Simulation summary

B2 AuLu, biaxially strained by -1.5% in the (001) plane; CHGNet 0.3.0 (machine-learned potential) (remark: without LO-TO splitting); highest optical phonon frequency at Γ 59 cm-1
CGe4Sn in I-4m2, tetragonal; PET-OMAD-S (machine-learned potential) (remark: without LO-TO splitting); highest optical phonon frequency at Γ 491 cm-1